At the linear response in r²SCAN level, In₃O (#164) shows a dimensionless e-ph coupling constant of 0.83.
According to linear response in PBEsol, BaSmAl₄ (#216) has a dimensionless e-ph coupling constant of 0.49.
According to linear response in PBEsol, Zr₃Al₂ (#136) has a dimensionless e-ph coupling constant of 1.02.